Sr4PdO6 (space group R-3c) was studied in r2SCAN, where its C11 equals 166 GPa, its C12 equals 68.7 GPa, its C13 equals 62.8 GPa, its C33 equals 216 GPa, its C44 equals 58.8 GPa and its C14 equals 5.8 GPa.
Within r2SCAN, LN-type zinc metatitanate (remark: signs depend on the cell's orientation) is found to have a piezoelectric modulus d15 of 30.7 pC/N, a piezoelectric modulus d22 of 11.6 pC/N, a piezoelectric modulus d31 of -1.1 pC/N and a piezoelectric modulus d33 of 11.0 pC/N.
LiCuO2 (space group R-3m) was studied in harmonic phonons (r2SCAN+U+rVV10, with PBEsol+U's Born charges), where its minimum Γ-point optical phonon frequency using r2SCAN with a Hubbard U correction (imaginary modes negative) equals 257 cm⁻¹, its ω_max(Γ) (r2SCAN+U, no LO-TO splitting) equals 538 cm⁻¹, its min ωph(q) over cell-doubling q (r2SCAN+U, < 0 if imaginary) equals 87 cm⁻¹, its wavenumber of the largest imaginary mode at the r²SCAN+U level (written as negative, 0 if absent) equals 0 cm⁻¹, its highest r2SCAN+U phonon frequency equals 590 cm⁻¹ and its r²SCAN+U mean phonon frequency ⟨ω⟩ equals 367 cm⁻¹.
Ca3Cu4Si2 (space group C2/m) was studied in r2SCAN, where its real dielectric function ε1(633 nm) equals -2.5 and its ε2 at 633 nm equals 19.
cubic HfN (100) covered by hexagonal BeO (11-20) was studied in r2SCAN+rVV10 (remark: this method missed its lab check), where its bulk static εzz of the film material (z along the film normal) equals 6.71 and its surface-normal component of the film material's bulk electronic dielectric tensor equals 2.95.
Within SevenNet-l3i5 (machine-learned potential), YIr2P2 (space group P4/nmm) (remark: without LO-TO splitting) is found to have a highest-frequency Γ mode without LO–TO splitting of 416 cm⁻¹.
Within r2SCAN, Sc2TaNbO8 (space group P2) is found to have a photon energy at which the absorption coefficient reaches 10 μm⁻¹ of 4.485 eV, a R(589 nm) of 15.58 %, an index of refraction n for 589 nm light of 2.304, an absorption index k at 589 nm of 0.000, an index of refraction n for 193 nm light of 2.357 and an absorption index k at 193 nm of 1.607.
Within r2SCAN, Hf2CS MAX phase is found to have an electron occupation of the 5d subshell per hafnium atom of 3.0, an electron occupation of the 2p subshell per carbon atom of 3.4, a C 2p-band center vs. EF (occupied states) of -4.14 eV, an electron occupation of the 3p subshell per sulfur atom of 4.6 and a S 3p-band center vs. EF (occupied states) of -5.69 eV.
Within r2SCAN, Ni3Rh4Ir (space group C2/m) is found to have a worst-axis resistivity scaling figure of merit ρ0 × λ of 8.88 ×10⁻¹⁶ Ω m² and a spin polarization of the current of -36 %.
Hf2MoB6 (space group P6/mmm) was studied in r2SCAN, where its L* (CIELAB colour) equals 74, its a* coordinate in CIELAB color space equals 4, its CIELAB yellow-blue coordinate b* equals 2 and its CIELAB chroma C* equals 4.
MgHg3S4 (space group P-43m) was studied in r2SCAN and r2SCAN+rVV10 (remark: signs depend on the cell's orientation), where its lattice contribution to the linear electro-optic coefficient r41 equals -7.47 pm/V.
Within r2SCAN+rVV10, Bi4Se3S3 (space group Pmc21) is found to have a mean net atomic charge of Bi from Bader analysis of 1.24 e, a mean net atomic charge of Se from Bader analysis of -0.76 e and a mean net atomic charge of S from Bader analysis of -0.90 e.